First-principles data

Ru3Ga2Al in Cmmm, (010) surface, 19.0 Å film; HSE06 hybrid DFT; work function 4.66 eV